Task: estimate the r²SCAN+rVV10 result for a cubic NdHg(100)/orthorhombic BaTiO3(010) junction (remark: this method failed a lab check: work of separation).
Answer: interfacial work of separation 2.07 J/m²

Q: What does r2SCAN give for Y2Ir4ZnGe3 (yttrium iridium zinc germanide) (space group P-4m2, No. 115) (remark: metallic, and in good metals electrons carry most of the heat)?
A: The bulk/shear modulus ratio is 4.21, the longitudinal elastic wave velocity (vl) is 4.41 km/s, the shear sound velocity is 1.87 km/s, the Debye-averaged speed of sound is 2.11 km/s, the Debye characteristic temperature is 242 K and the theoretical minimum κL is 0.67 W/(m·K).

Q: What does r²SCAN+rVV10 give for a cubic Ni3Si(110)/trigonal Nd2O2S(0001) junction (remark: this method failed a lab check: work of separation)?
A: The interfacial work of separation is 2.25 J/m².

Q: What does r²SCAN+rVV10 give for Ag2AuSnTe4 (silver gold tin telluride) (space group I-42m, No. 121)?
A: The dNN(Au–Te) is 2.70 Å, the dNN(Ag–Te) is 2.74 Å and the dNN(Sn–Te) is 2.80 Å.

Q: What does r2SCAN give for Cu6ZrWS8 (space group F-43m)?
A: The distance to the convex hull is 32 meV/atom, the E_coh per atom is 4.44 eV atom⁻¹, the density is 4.56 g/cm3, the energy of formation including the spin-orbit interaction is -0.641 eV atom⁻¹ and the cohesive energy with SOC is 4.39 eV atom⁻¹.

Task: estimate the MACE-MPA-0 (machine-learned potential) result for chalcopyrite ZnGeP2 (space group I-42d) (+1.2% biaxial strain in the (001) plane).
Answer: strain-induced change in total energy 1.644 meV/atom and average in-plane stress (tensile positive) 1.060 GPa

Task: estimate the r²SCAN with HSE06 band edges result for a Ti self-interstitial in Tm2Ti2O7 (thulium titanate) (space group Fd-3m, No. 227).
Answer: 0–0 transition energy for hole capture starting from charge state +3 3.18 eV, lattice relaxation energy for hole capture by the +3 charge state 0.94 eV, average phonon energy for hole capture in charge state +3 71 meV, lower bound on the Huang–Rhys factor S for hole capture in charge state +3 13.2 and free-to-bound emission peak (radiative hole capture, initial q = +3) 2.24 eV

Q: What does r2SCAN give for GaTaO4 (gallium tantalate) (space group Pnc2, No. 30)?
A: The number of 2p electrons per oxygen atom in filled states is 4.9 and the band center ε_2p − E_VBM of occupied O states is -2.59 eV.

Task: estimate the r2SCAN result for CsK2ScP2O8 (space group P-3m1, No. 164) (ε_[11-20] = +2.4%, uniaxial).
Answer: static εr 9.7

Task: estimate the r2SCAN result for PbCdTeO6 (space group P-31c).
Answer: Bader volume averaged over Pb sites 14.0 Å³, Bader volume averaged over Cd sites 15.0 Å³, Bader volume averaged over Te sites 8.6 Å³ and Bader volume averaged over O sites 13.8 Å³

Q: What does r2SCAN give for YTiO3F (space group C2/m, No. 12) (evaluated at temperature T = 300 K)?
A: The κL ∥ a (within one 100 nm grain) is 2.5 W/(m·K), the lattice thermal conductivity along the b axis within a single 100 nm grain is 4.8 W/(m·K) and the phonon thermal conductivity in the c direction inside one 100 nm grain is 2.2 W/(m·K).

Q: What does PET-MAD-S 1.6 (machine-learned potential) give for BaZnGa2In intermetallic (space group I-4m2, No. 119)?
A: The minimum optical phonon frequency ω_min at the Γ point (imaginary modes negative) is 48.94 cm-1.

Task: estimate the HSE06 result for Sn(BF4)F (space group Cc, No. 9).
Answer: calculated Eg^dir 6.09 eV, calculated E_gap with SO coupling 5.80 eV and calculated min. direct gap (incl. SOC) 6.04 eV

Q: What does HSE06 give for In2Ti2O7 (indium titanium oxide) (space group C2/m, No. 12)?
A: The electronic part of the relative permittivity (εel) is 3.91, the refractive index is 1.98, the n_max − n_min is 0.084, the sub-bandgap reflectance is 0.108 and the electronic contribution to the polarizability is 17.7 Å³ per formula unit.

Task: estimate the HSE06 result for Bi2O2(C2O4) (space group I-42m, No. 121).
Answer: calculated energy gap 3.68 eV

Q: What does r²SCAN+U give for BaCu(SeO3)2 (space group Pmn21, No. 31)?
A: The number of 5p electrons per barium atom in filled states is 6.0, the band center ε_5p − E_VBM of occupied Ba states is -10.64 eV, the number of 3d electrons per copper atom in filled states is 9.2, the band center ε_3d − E_VBM of occupied Cu states is -3.36 eV, the number of 4p electrons per selenium atom in filled states is 2.2 and the band center ε_4p − E_VBM of occupied Se states is -4.93 eV.

Q: What does PBEsol give for substitutional O on the N site (site 2 of 5) in Ga2Al4N5As (space group Cm, No. 8) (substituted fraction x = 1/10)?
A: The DOS within ~0.4 eV of EF is 0.101 states/eV per atom.

Q: What does r²SCAN+U give for CsK2NpCl6 (cesium potassium neptunium chloride) (space group P21/c, No. 14)?
A: The Bader volume averaged over Cs sites is 39.6 Å³, the Bader volume averaged over K sites is 22.8 Å³, the Bader volume averaged over Np sites is 21.2 Å³ and the Bader volume averaged over Cl sites is 38.2 Å³.

Q: What does r²SCAN+U give for ilmenite-type manganese metagermanate (space group R-3, No. 148)?
A: The pressure derivative of the band gap is 18.6 meV/GPa, the calculated bandgap volume deformation potential αV is -3.37 eV, the calculated volume deformation potential of the minimum direct band gap is -3.38 eV, the logarithmic derivative of the magnetic moment with respect to volume is 0.10 and the inverse volume compressibility is 181 GPa.

Q: What does r2SCAN give for Fe6Ni5Pd intermetallic (space group Cmmm, No. 65)?
A: The Fe 3d partial density of states at the Fermi level per eV per Fe atom is 0.63, the Ni 3d partial density of states at the Fermi level per eV per Ni atom is 0.38 and the Pd 4d partial density of states at the Fermi level per eV per Pd atom is 0.19.

Q: What does HSE06 give for a S self-interstitial in Sr2ZnS3 (strontium zinc sulfide) (space group Pnma, No. 62) (remark: further charges may be stable)?
A: The (0/2+) thermodynamic transition level above the valence band edge is 0.32 eV, the (0/2+) thermodynamic transition level below the conduction band edge is 3.06 eV, the (2-/0) thermodynamic transition level above the valence band edge is 2.88 eV and the (2-/0) thermodynamic transition level below the conduction band edge is 0.50 eV.

Task: estimate the r²SCAN+rVV10 with HSE06 band edges result for B on Ge's site in La2GeI2 (space group R-3m).
Answer: (-/0) thermodynamic transition level above the valence band edge 0.65 eV and (-/0) thermodynamic transition level below the conduction band edge 0.05 eV

Q: What does r2SCAN give for Sr3IrAg intermetallic (space group C2/m, No. 12)?
A: The logarithmic derivative of the magnetic moment with respect to volume is -0.50 and the inverse volume compressibility is 17.4 GPa.

Task: estimate the r²SCAN+rVV10 with HSE06 band edges result for Pnma Ca2Ge(100) on R-3m Ba2PCl(10-14).
Answer: VBO (film relative to the substrate) 1.12 eV and CBO (film relative to the substrate) -0.000295 eV